| Formula | Space group | Functional | Result |
|---|---|---|---|
| MnRh6Pd | P4/mmm | r²SCAN | cell volume V (8 atoms) 110.8 Å³ |
| LaPtGe2 | Cmcm | r²SCAN | cell volume V 339.0 Å³; number of atoms in the cell 16 |